First-principles data

According to GGA-PBEsol, Ti$_{2}$InB (P6$_{3}$/mmc) has a unit cell volume (8 atoms) of 126.4 Å³.

At the HSE level, WAu$_{4}$ (R$\bar{3}$m) shows a conventional cell volume (hexagonal axes, 15 atoms) of 255.6 Å³ and a volume per atom of 17.04 Å³.

At the PET-OMAD-S (machine-learned potential) level, ZnSnO$_{3}$ (R3c) shows a cell volume (hexagonal axes, Z = 6) of 338.5 Å³.

At the rVV10 level, HgPtCl$_{6}$ (C2/m) shows a cell volume (16 atoms) of 399.2 Å³ and a volume per atom of 24.95 Å³.

At the PET-MAD-S 1.6 (machine-learned potential) level, Cs$_{2}$HgTe$_{2}$ (Pbam) shows a unit cell volume (10 atoms) of 491.3 Å³.

At the r2SCAN+rVV10 level, ordered AgSn$_{0.5}$Ge$_{0.5}$Se$_{2}$ (I222) shows a unit cell volume of 392.6 Å³ and a number of atoms in the cell of 16.

According to r2SCAN+U, SrAcVO$_{4}$ (I4mm) has a unit cell volume of 197.4 Å³, a number of atoms in the cell of 14 and a volume per atom of 14.10 Å³.

At the CHGNet 0.3.0 (machine-learned potential) level, HfSnO$_{4}$ (Cmmm) shows a cell volume (Z = 2) of 152.2 Å³.

At the GGA-PBE level, Al5As4Sb (R3m) shows a cell volume V (hexagonal axes, 30 atoms) of 744.7 Å³.

At the r²SCAN level, NaCo2Se2 (P-3m1) shows a volume of the conventional unit cell of 97.15 Å³ and a number of formula units Z of 1.

At the r2SCAN+rVV10 level, InSbTe2 (P21/m) shows a cell volume V (8 atoms) of 250.5 Å³ and a volume per atom of 31.31 Å³.

According to optB88-vdW, Hf$_{3}$SnO$_{8}$ (Immm) has a volume of the conventional unit cell of 301.5 Å³ and a number of atoms in the cell of 24.

At the PET-OMat-S (machine-learned potential) level, FeGe2Te2Se (P1) (remark: not the ground state) shows a unit-cell volume (12 atoms) of 301.3 Å³.

According to r²SCAN, CaY$_{2}$Pt$_{3}$ (P4/mmm) has a cell volume (6 atoms) of 127.1 Å³.

According to GGA-PBEsol, ordered MgSe$_{0.75}$Te$_{0.25}$ (Cm) has a unit cell volume of 445.2 Å³ and a number of atoms in the cell of 16.

According to r²SCAN, CaCr$_{2}$Se$_{4}$ (P2/m) has a unit-cell volume (7 atoms) of 160.2 Å³.